First-principles data

With r2SCAN shifted to the HSE06 gap, we obtain for CsK2CoO2 [I4/mmm] a calculated absorption onset energy minus bandgap of 0.00 eV, an α_direct at λ = 589 nm of 0.00 per μm and a η_max of an ideal 0.5 μm thick solar cell (direct transitions only) of 9.4 %.